DFT results

Compound	Space group	Functional	Remark	Total magnetic moment per atom [μB/atom]
orthorhombic Eu₂Sc₂O₅	No. 46	r²SCAN	-	1.56
hexagonal PaCo₃B₂	No. 191	GGA-PBEsol	-	0.00
tetragonal Zr₅IrC₃	No. 123	r²SCAN	-	0.00
MgBeSi	P-6m2	GGA-PBEsol	-	0.00
hexagonal CsCuTe	No. 194	HSE	-	0.00
ScSI	Pmmn	r2SCAN+D4	-	0.00
antifluorite K2PtCl6	Fm-3m	HSEsol	-	0.00
YOBr	P4/nmm	vdW-DF3-opt2	-	0.00
trigonal RuCoCu₂	No. 156	r²SCAN	-	0.55
trigonal Rb₂PdC₂	No. 162	r2SCAN+rVV10	-	0.00
rhombohedral Zr₂Mn₃Co₃Ir₂	No. 166	r²SCAN	-	1.48
La2RuH6	Fm-3m	r²SCAN	the magnetic order is undecided	0.07
monoclinic K₂PtO₃	No. 12	r²SCAN	-	0.00
monoclinic BiCl₂F	No. 11	r2SCAN+rVV10	-	0.00
La2MgIrO6	P21/c	r²SCAN	-	0.10
trigonal BaTe₂O₆	No. 149	r2SCAN+rVV10	-	0.00